DFT results

According to r²SCAN, Y12Cu6Ga (Im-3) has a mean Bader charge on copper atoms of -1.86 e and a mean Bader charge on gallium atoms of -2.57 e. According to r²SCAN, cesium rubidium cadmium hydride (CsRbCdH4) (Cmcm) has a mean Bader charge on cesium atoms of 0.80 e, a mean Bader charge on rubidium atoms of 0.84 e, a mean Bader charge on cadmium atoms of 0.49 e and a mean Bader charge on hydrogen atoms of -0.53 e. At the r²SCAN level, the Ba-Mg-Ag compound BaMg4Ag4 (I4/m) shows a mean Bader charge on barium atoms of 1.36 e, a mean Bader charge on magnesium atoms of 1.41 e and a mean Bader charge on silver atoms of -1.75 e. According to r²SCAN, the Pd-Cu-Au compound Pd2CuAu2 (C2/m) has a mean Bader charge on palladium atoms of -0.02 e, a mean Bader charge on copper atoms of 0.35 e and a mean Bader charge on gold atoms of -0.15 e. At the r²SCAN+rVV10 level, osmium(VIII) oxide (I-42m) shows a mean Bader charge on osmium atoms of 2.84 e and a mean Bader charge on oxygen atoms of -0.71 e. According to r²SCAN, the Ca-La-Pd compound Ca5LaPd6 (Cmmm) has a mean Bader charge on calcium atoms of 1.34 e, a mean Bader charge on lanthanum atoms of 1.41 e and a mean Bader charge on palladium atoms of -1.35 e. At the r²SCAN level, CaYP7O20 (C2/c) shows a mean Bader charge on calcium atoms of 1.71 e, a mean Bader charge on yttrium atoms of 2.41 e, a mean Bader charge on phosphorus atoms of 3.89 e and a mean Bader charge on oxygen atoms of -1.57 e. According to r²SCAN, the Sc-Ag compound Sc5Ag3 (P4/mmm) has a mean Bader charge on silver atoms of -1.73 e. According to r²SCAN, the La-Pd-In compound LaPd2In5 (Immm) has a mean Bader charge on lanthanum atoms of 1.57 e, a mean Bader charge on palladium atoms of -1.03 e and a mean Bader charge on indium atoms of 0.10 e. At the r²SCAN level, niobium rhodium nitride (Nb3RhN) (Cmcm) shows a mean Bader charge on niobium atoms of 1.14 e, a mean Bader charge on rhodium atoms of -1.61 e and a mean Bader charge on nitrogen atoms of -1.80 e. According to r²SCAN+rVV10, C14H17N3O2 (C2) has a mean Bader charge on carbon atoms of 0.13 e, a mean Bader charge on hydrogen atoms of 0.07 e, a mean Bader charge on oxygen atoms of -1.19 e and a mean Bader charge on nitrogen atoms of -0.18 e. According to r²SCAN, the Y-Pt-Cu compound YPt4Cu (F-43m) has a mean Bader charge on yttrium atoms of 1.88 e, a mean Bader charge on platinum atoms of -0.53 e and a mean Bader charge on copper atoms of 0.24 e. According to r²SCAN, lanthanum iridium antimonide (LaIr2Sb2) (P4/nmm) has a mean Bader charge on lanthanum atoms of 1.62 e, a mean Bader charge on iridium atoms of -1.15 e and a mean Bader charge on antimony atoms of 0.34 e. According to r²SCAN, Sc2C (P-31m) has a mean Bader charge on scandium atoms of 1.34 e and a mean Bader charge on carbon atoms of -2.46 e. According to r²SCAN+rVV10, C7H6BrN5 (P-1) has a mean Bader charge on carbon atoms of 0.34 e, a mean Bader charge on hydrogen atoms of 0.11 e, a mean Bader charge on nitrogen atoms of -0.60 e and a mean Bader charge on bromine atoms of -0.08 e. At the r²SCAN level, the La-Zn compound La2Zn3 (Fdd2) shows a mean Bader charge on lanthanum atoms of 1.14 e and a mean Bader charge on zinc atoms of -0.76 e.